1. Fr2AsOF5 (#107): r2SCAN meta-GGA conduction-band density-of-states effective mass 0.67 m_0, N_c at 300 K 1.4e+19 cm^-3, energy difference between the first and second conduction bands 2.83 eV, effective mass of holes 3.5 m_0, valence band DOS mass 11 m_0, valence band effective density of states N_v at 300 K 8.7e+20 cm^-3
2. La2Rh2Ag (P2/m): DFT (PBEsol) (remark: doubtful: it relaxed to a cell whose proportions differ from the given one's by over 8%) lowest zone-centre optic mode frequency (negative when imaginary) 46.55 cm⁻¹